the crystalline Mo3Pd–amorphous Al2O3 interface, with 7 interfacial O atoms per nm² was studied in r²SCAN with HSE06 band edges (remark: a learned potential made the glass; doubtful), where its φ_Bp equals 3.362 eV.
Within r²SCAN with HSE06 band edges, the crystalline CuPt–amorphous Al2O3 interface, with 2 interfacial O atoms per nm² (remark: a learned potential made the glass; doubtful) is found to have a φ_Bp of 2.354 eV.
the largely disordered Ta3Ca–amorphous HfO2 interface, with 4.5 interfacial O atoms per nm² was studied in r²SCAN with HSE06 band edges (remark: a learned potential made the glass; doubtful), where its φ_Bp equals 4.479 eV.
Within r²SCAN with HSE06 band edges, the crystalline NbVC2–amorphous ZrO2 interface, with 7 interfacial O atoms per nm² (remark: a learned potential made the glass; doubtful) is found to have a φ_Bp of 3.936 eV.
an ErH2/ZnO(10-10) Schottky contact was studied in r²SCAN with HSE06 band edges (remark: this method failed its lab check; 4f levels left out), where its φ_Bp equals 2.55 eV.
Within r²SCAN with hybrid band edges, the 4H-SiC–amorphous Hf0.8Al0.2O1.16N0.5 interface (remark: a learned potential made the glass) is found to have a valence-band edge of 4H-SiC above that of Hf0.8Al0.2O1.16N0.5 of 1.12 eV.
Within r²SCAN with HSE06 band edges, the Ti3Al–amorphous HfO2 interface (remark: a learned potential made the glass; doubtful) is found to have a φ_Bp of 4.349 eV.
amorphous Ge0.6Mg0.4O1.6 on 4H-SiC was studied in r²SCAN with hybrid band edges (remark: a learned potential made the glass), where its valence-band edge of 4H-SiC above that of Ge0.6Mg0.4O1.6 equals 2.84 eV.